Simulation summary

crystal & space group & functional & result \\
\hline
orthorhombic AsCuGeTe & Pmn2₁, No. 31 & DFT-r2SCAN & unit-cell volume (8 atoms) 194.7 Å³ \\
monoclinic CO₃Sr & P2₁/m, No. 11 & DFT-HSE06 & unit-cell volume 135.8 Å³; number of formula units Z 2 \\
trigonal Pt₃Sb₄Th₃ & P3m1, No. 156 & r2SCAN+rVV10 & unit-cell volume (Z = 1) 281.9 Å³ \\
CsAuBr2 & P4/nmm & PBEsol+D3(BJ) & unit-cell volume (8 atoms) 251.4 Å³; volume per atom 31.43 Å³ \\
C7H5AlCl2O2 & P-1 & r2SCAN+rVV10 & unit-cell volume 438.6 Å³; number of atoms in the cell 34 \\
cubic CoRhV₆ & Pm3̄, No. 200 & MACE-MPA-0 (machine-learned potential) & unit-cell volume (Z = 1) 103.3 Å³ \\
Zr5NiRu4 & P4/mmm & DFT-r2SCAN & unit-cell volume (10 atoms) 171.5 Å³; volume per atom 17.15 Å³ \\
monoclinic MgO₈Pu₂ & C2/m, No. 12 & DFT-r2SCAN & unit-cell volume 282.7 Å³; number of atoms in the cell 22 \\
tetragonal InLu₂OSc & P4/mmm, No. 123 & DFT-PBEsol & unit-cell volume 92.99 Å³; number of atoms in the cell 5; volume per atom 18.60 Å³ \\
cubic NiSi₂ & Fm3̄m, No. 225 & DFT-PBEsol & unit-cell volume (Z = 4) 156.6 Å³ \\
hexagonal Ge₆NbNi₆ & P6/mmm, No. 191 & DFT-PBEsol & unit-cell volume (Z = 1) 166.6 Å³; volume per atom 12.82 Å³ \\
tetragonal Ga₃Hg₂InTe₈ & P4̄, No. 81 & r2SCAN+rVV10 & unit-cell volume 459.6 Å³; number of formula units Z 1 \\
tetragonal PtTi₂Zn & P4mm, No. 99 & DFT-PBE & unit-cell volume (Z = 1) 63.12 Å³ \\
trigonal Ba₆InPdPt & P312, No. 149 & DFT-r2SCAN & unit-cell volume 438.1 Å³; number of atoms in the cell 9 \\
cubic AlHfOsSc & F4̄3m, No. 216 & DFT-r2SCAN & unit-cell volume 282.7 Å³; number of atoms in the cell 16 \\
orthorhombic AuBaGa₂ & Cmcm, No. 63 & r2SCAN+SOC & unit-cell volume (16 atoms) 394.6 Å³ \\